At the GFN1-xTB (tight binding) level, SnGe [R3m] shows a conventional cell volume (hexagonal axes) of 855.2 Å³ and a number of formula units Z of 15.